{"formula": "melt-quenched amorphous Ta0.67Hf0.18Si0.15O2.335", "xc": "r2SCAN+rVV10", "remark": "a learned potential made the glass", "mass density [g/cc]": 6.973, "Young's modulus [GPa]": 90.638, "average coordination number of the cations": 5.458, "bond length averaged over all bonds [Å]": 1.943, "energy of formation ΔE_f [eV per atom]": -3.121}